{"compound": "half-Heusler HfPdSn", "space_group": "F-43m", "system": "electrons", "method": "HSE06 with spin–orbit coupling", "maximum S²σ/τ at 300 K [×10¹⁰ W/(m K² s)]": 13, "maximum S²σ/τ at 600 K [×10¹⁰ W/(m K² s)]": 34, "maximum S²σ/τ at 900 K [×10¹⁰ W/(m K² s)]": 60}
{"compound": "As2SO6", "space_group": "P21212, no. 18", "system": "n-type conduction", "method": "HSE06 with spin–orbit coupling", "maximum S²σ/τ at 300 K [×10¹⁰ W/(m K² s)]": 13, "maximum S²σ/τ at 600 K [×10¹⁰ W/(m K² s)]": 26, "maximum S²σ/τ at 900 K [×10¹⁰ W/(m K² s)]": 32}
{"compound": "Sr2ZnZrS5", "space_group": "Cmc21, no. 36", "system": "mobile holes (h⁺)", "method": "HSE06 with spin–orbit coupling", "maximum S²σ/τ at 300 K [×10¹⁰ W/(m K² s)]": 5.7, "maximum S²σ/τ at 600 K [×10¹⁰ W/(m K² s)]": 14}
{"compound": "CuInSiTe4", "space_group": "I-4, no. 82", "system": "n-type conduction", "method": "HSE06 with spin–orbit coupling", "maximum S²σ/τ at 300 K [×10¹⁰ W/(m K² s)]": 12, "maximum S²σ/τ at 600 K [×10¹⁰ W/(m K² s)]": 35, "maximum S²σ/τ at 900 K [×10¹⁰ W/(m K² s)]": 60}
{"compound": "kesterite-type Ag2ZnGeS4", "system": "n-type conduction", "method": "r2SCAN with spin–orbit coupling", "maximum S²σ/τ at 300 K [×10¹⁰ W/(m K² s)]": 1.7, "maximum S²σ/τ at 600 K [×10¹⁰ W/(m K² s)]": 4.6, "maximum S²σ/τ at 900 K [×10¹⁰ W/(m K² s)]": 10}
{"compound": "Cu2ScInO4", "space_group": "P-3m1, no. 164", "system": "n-type conduction", "method": "r2SCAN with spin–orbit coupling", "remark": "The undoped crystal's own electrons and holes change the coefficient by 10 μV/K or more up to 10¹⁸ per cm³ at 900 K, and the second set's often at heavier doping and lower temperature too. Those values hang on the gap, and on giving electrons and holes the same relaxation time. r2SCAN usually makes a gap too narrow. HSE06 gives these bands a gap of 2.10 eV", "maximum S²σ/τ at 300 K [×10¹⁰ W/(m K² s)]": 3.2, "maximum S²σ/τ at 600 K [×10¹⁰ W/(m K² s)]": 8.5, "maximum S²σ/τ at 900 K [×10¹⁰ W/(m K² s)]": 14}
{"compound": "KSn2Cl5", "space_group": "I4/mcm, no. 140", "system": "n-type conduction", "method": "HSE06 with spin–orbit coupling", "(PF/τ)_max (300 K, abs(S) ≥ 100 μV/K) [×10¹⁰ W/(m K² s)]": 7.7}
{"compound": "LaP2", "space_group": "Cc", "system": "holes", "method": "HSE06 with spin–orbit coupling", "maximum S²σ/τ at 300 K [×10¹⁰ W/(m K² s)]": 2.9, "maximum S²σ/τ at 600 K [×10¹⁰ W/(m K² s)]": 5.7, "maximum S²σ/τ at 900 K [×10¹⁰ W/(m K² s)]": 7.4}
{"compound": "Bi2MgSe4", "space_group": "R-3m, no. 166", "system": "mobile holes (h⁺)", "method": "HSE06 with spin–orbit coupling", "(PF/τ)_max (300 K, abs(S) ≥ 100 μV/K) [×10¹⁰ W/(m K² s)]": 2.4}
{"compound": "Ge4Se3S", "space_group": "P-1, no. 2", "system": "mobile holes (h⁺)", "method": "HSE06 with spin–orbit coupling", "maximum S²σ/τ at 300 K [×10¹⁰ W/(m K² s)]": 12, "maximum S²σ/τ at 600 K [×10¹⁰ W/(m K² s)]": 31, "maximum S²σ/τ at 900 K [×10¹⁰ W/(m K² s)]": 49}
{"compound": "BaSrNb4O12", "space_group": "P4/mmm", "system": "holes", "method": "HSE06 with spin–orbit coupling", "maximum S²σ/τ at 300 K [×10¹⁰ W/(m K² s)]": 38, "maximum S²σ/τ at 600 K [×10¹⁰ W/(m K² s)]": 62, "maximum S²σ/τ at 900 K [×10¹⁰ W/(m K² s)]": 72}
{"compound": "Sr2GaTaO6", "space_group": "I4/m, no. 87", "system": "n-type conduction", "method": "HSE06 with spin–orbit coupling", "maximum S²σ/τ at 300 K [×10¹⁰ W/(m K² s)]": 10, "maximum S²σ/τ at 600 K [×10¹⁰ W/(m K² s)]": 30, "maximum S²σ/τ at 900 K [×10¹⁰ W/(m K² s)]": 44}
{"compound": "tetragonal PbTiO3", "system": "n-type conduction", "method": "HSE06 with spin–orbit coupling", "maximum S²σ/τ at 300 K [×10¹⁰ W/(m K² s)]": 13, "maximum S²σ/τ at 600 K [×10¹⁰ W/(m K² s)]": 24, "maximum S²σ/τ at 900 K [×10¹⁰ W/(m K² s)]": 34}
{"compound": "calcite-type AlBO3", "space_group": "R-3c", "system": "holes", "method": "r2SCAN with spin–orbit coupling", "maximum S²σ/τ at 300 K [×10¹⁰ W/(m K² s)]": 16, "maximum S²σ/τ at 600 K [×10¹⁰ W/(m K² s)]": 45, "maximum S²σ/τ at 900 K [×10¹⁰ W/(m K² s)]": 64}
{"compound": "MgZn7O8", "space_group": "Cm, no. 8", "system": "n-type conduction", "method": "r2SCAN with spin–orbit coupling", "maximum S²σ/τ at 300 K [×10¹⁰ W/(m K² s)]": 1.9, "maximum S²σ/τ at 600 K [×10¹⁰ W/(m K² s)]": 5.3, "maximum S²σ/τ at 900 K [×10¹⁰ W/(m K² s)]": 9.6}
{"compound": "K2Ni3S4", "space_group": "Fddd, no. 70", "system": "n-type conduction", "method": "r2SCAN with spin–orbit coupling", "remark": "The undoped crystal's own electrons and holes change the coefficient by 10 μV/K or more up to 10¹⁹ per cm³ at 900 K, and the second set's often at heavier doping and lower temperature too. Those values hang on the gap, and on giving electrons and holes the same relaxation time. r2SCAN usually makes a gap too narrow. HSE06 gives these bands a gap of 2.20 eV", "maximum S²σ/τ at 300 K [×10¹⁰ W/(m K² s)]": 24, "maximum S²σ/τ at 600 K [×10¹⁰ W/(m K² s)]": 33, "maximum S²σ/τ at 900 K [×10¹⁰ W/(m K² s)]": 34}